r2SCAN predicts that Sb2Te3 (R-3c) (+2% uniaxial strain along [1-100], other dimensions held) (remark: doubtful: the cells may differ in a second way, such as a distortion that only some of them made, so their differences needn't come from the stated change) has a shortest Sb–neighbor distance in the first coordination shell of 2.932 angstrom. r2SCAN gives CaRhBN (P4/nmm, no. 129) an imaginary dielectric function ε2 (interband only) at 3 eV of 5.9 and an imaginary dielectric function ε2 (interband only) at 5 eV of 5.0.